Crystal & Space group & Functional & Remark & Result \\
\hline
LiVO₃·H₂O & P2₁, monoclinic & r²SCAN & - & cell volume (Z = 2) 155.5 Å³; volume per atom 9.720 Å³ \\
1T-MnLi₂O₂ & - & r²SCAN & - & volume of the unit cell (5 atoms) 45.40 Å³ \\
Ga₄Al₂P₃As₃ & P1, triclinic & GFN1-xTB (tight binding) & - & volume of the conventional unit cell (12 atoms) 270.6 Å³ \\
SnFeMn₂ & F4̄3m, cubic & PBEsol & doubtful & unit cell volume (16 atoms) 207.9 Å³; volume per atom 12.99 Å³ \\
rutile TiO2 & P42/mnm & LDA & - & unit cell volume (6 atoms) 60.72 Å³ \\
spinel magnesium indium oxide & Fd3̄m, cubic & r2SCAN+U & - & unit cell volume 715.1 Å³; number of formula units Z 8 \\
InAlTi₆N₂ & Fm3̄m, cubic & LAK & - & conventional cell volume 589.3 Å³; number of formula units Z 4 \\
PdMgSrBa & R3m, rhombohedral & r²SCAN & - & unit-cell volume (hexagonal axes, 12 atoms) 464.3 Å³ \\
ZrTeSe₂ & P2₁/c, monoclinic & r2SCAN+rVV10 & - & unit cell volume 424.5 Å³; number of formula units Z 4 \\
In₂Mg₂S₃Te₂ & P3̄m1, trigonal & HSE06+D3 & - & cell volume V 235.1 Å³; number of formula units Z 1 \\
Ti₃La₆O₂ & I4/mmm, tetragonal & MACE-MPA-0 (machine-learned potential) & - & unit cell volume (22 atoms) 587.7 Å³ \\
Nb2Fe3Pt3 & Pmmm & MACE-MPA-0 (machine-learned potential) & - & cell volume 115.0 Å³; number of formula units Z 1 \\
Ge2Bi2Te5 & Cm & PBEsol & - & unit-cell volume 564.0 Å³; number of atoms in the cell 18; volume per atom 31.33 Å³ \\
RhCo₂Te₄ & Fd3̄m, cubic & r²SCAN & - & unit cell volume 1217 Å³; number of atoms in the cell 56; volume per atom 21.74 Å³ \\
YHfRu2 & P4/mmm & r²SCAN & - & unit cell volume 72.44 Å³; number of atoms in the cell 4 \\
Pt₄GeSi₃ & Pm, monoclinic & PET-OMat-S (machine-learned potential) & - & volume of the conventional unit cell 125.6 Å³; number of atoms in the cell 8 \\